Calculated properties

crystal; symmetry; method; result
Zr5TlB8Bi; P-6m2; r2SCAN+rVV10; unit cell volume (30 atoms) 400.8 Å³
Rb2GaH5; I4mm; DFT-PBEsol; "cell volume 279.2 Å³; number of atoms in the cell 16"
La4Ni2InB6; R-3m; DFT-r2SCAN; unit-cell volume (hexagonal axes, Z = 3) 619.3 Å³
double perovskite Cs2CuSbCl6; -; DFT-HSE06; unit cell volume (40 atoms) 1149 Å³
silicon monoselenide; P222_1; r2SCAN+rVV10; unit cell volume (Z = 34) 1619 Å³
Mg2CdZn3O6; P3m1; DFT (LDA); "unit cell volume (Z = 1) 117.6 Å³; volume per atom 9.803 Å³"
GdAuGe; P6_3/mmc; DFT-r2SCAN; "unit cell volume 130.4 Å³; number of formula units Z 2; volume per atom 21.74 Å³"
ZrInSn; Cmcm; DFT-PBEsol; "volume of the conventional unit cell 264.7 Å³; number of formula units Z 4"
Cu2SiS2Te; Imm2; DFT-r2SCAN; "unit cell volume 241.3 Å³; number of formula units Z 2; volume per atom 20.11 Å³"
CdHg3ZnS5; R3m; PET-OMat-S (machine-learned potential); "cell volume (hexagonal axes) 762.4 Å³; number of atoms in the cell 30"
CaZnO2; R-3m; DFT-r2SCAN; cell volume V (hexagonal axes, Z = 3) 192.8 Å³
Mg5Sc4; I4/mmm; DFT-r2SCAN; "cell volume V 423.3 Å³; number of atoms in the cell 18"
DyNiSb; F-43m; r2SCAN+rVV10; "cell volume V 247.9 Å³; number of formula units Z 4"
TbPd4Au; F-43m; DFT-PBEsol; cell volume (Z = 4) 405.2 Å³
NbV; Fd-3m; DFT-PBE; unit cell volume (16 atoms) 254.1 Å³
TaMo2; Fd-3m; SOGGA; "unit cell volume 397.2 Å³; number of atoms in the cell 24"
Sr16AcBi8Sc7O48; P-1; DFT-HSE06; "cell volume V 1123 Å³; number of atoms in the cell 80"
SrRh4P3; P4/mmm; DFT (LDA); "unit-cell volume 127.0 Å³; number of formula units Z 1"
Cs3TaSb8; C2; r2SCAN+rVV10; "volume of the conventional unit cell 1085 Å³; number of formula units Z 2; volume per atom 45.19 Å³"
delta2-molybdenum mononitride; -; PET-MAD-S 1.6 (machine-learned potential); "unit cell volume 40.14 Å³; number of atoms in the cell 4"
CaCrO3; Pnma; DFT-r2SCAN; "unit cell volume 209.0 Å³; number of atoms in the cell 20"
LiNiCoO4; Imma; DFT-r2SCAN; unit cell volume (Z = 4) 250.9 Å³
1T-palladium ditelluride; -; DFT-PBEsol; "unit-cell volume 73.61 Å³; number of atoms in the cell 3; volume per atom 24.54 Å³"
FrRbMnF5; Pmmm; Hartree-Fock; unit-cell volume (Z = 1) 184.5 Å³
Ge3C; C2/m; DFT-r2SCAN; "conventional cell volume 269.0 Å³; number of formula units Z 4; volume per atom 16.82 Å³"
BiRuTcO6; P-31c; DFT-r2SCAN; unit cell volume (Z = 2) 231.5 Å³
MgZn2Al3Sb3Te3; Cm; SCAN+rVV10; "cell volume 706.0 Å³; number of atoms in the cell 24"
Ta2TiVC4; P2/m; DFT-PBEsol; "volume of the unit cell 81.28 Å³; number of atoms in the cell 8"
Sc2RuB6; Pbam; DFT-r2SCAN; unit cell volume (36 atoms) 343.1 Å³
silica; Ibam; PET-OMAD-S (machine-learned potential); "unit cell volume 479.8 Å³; number of formula units Z 12"
RbNaCa2AsSb; P4mm; DFT (LDA); "cell volume V 200.7 Å³; number of formula units Z 1"
Cs2NaAlBr6; Fm-3m; DFT-PBEsol; "unit cell volume (40 atoms) 1259 Å³; volume per atom 31.47 Å³"